According to PBE+D3(BJ), CdHgZnS3 in P3m1 has a conventional cell volume (Z = 2) of 284.1 Å³ and a volume per atom of 23.67 Å³.